According to r2SCAN+U, U2ScBa3O9 (Cm, no. 8) has a magnetisation μ0M of 0.14 T.
At the r2SCAN meta-GGA level, Sn2RuSc8 (Immm, no. 71) shows a resistivity × MFP, worst axis of 35.4 ×10⁻¹⁶ Ω m² and a spin polarization P of the electric current of 11 %.
According to DFT (PBEsol), Ga5InB2Sb8 (R3m, no. 160) (-3% uniaxial strain along [11-20], other dimensions held) (remark: without LO-TO splitting) has a maximum zone-center phonon frequency (no LO-TO splitting) of 545 cm⁻¹.
At the r2SCAN + spin-orbit coupling level, electrons in Mg6Se5S (C2/m, no. 12) shows a thermopower at 600 K for a doping level of 1e+18 cm⁻³ of -533 μV K⁻¹, a thermopower at 600 K for a doping level of 1e+19 cm⁻³ of -336 μV K⁻¹, a thermopower at 600 K for a doping level of 1e+20 cm⁻³ of -154 μV K⁻¹ and a thermopower at 600 K for a doping level of 1e+21 cm⁻³ of -43 μV K⁻¹.
At the r2SCAN meta-GGA level, WMoIrPt (Pmmm) shows an elastic constant C44 of 217 GPa, an elastic constant C55 of 224 GPa and an elastic constant C66 of 309 GPa.
According to HSE06 hybrid DFT, LiEuP4O12 (C2/c) has a calculated Eg^dir of 3.69 eV.
According to r2SCAN with HSE06 band edges, interstitial Hf in HfO2 (P42/nmc) (in the growth that favours it most) (remark: further charges may be stable) has a formation energy for EF in the middle of the band gap of -0.12 eV.
According to HSE06+D3, F (Cmce) (at 6 GPa) has a volume of 11 Å³/atom.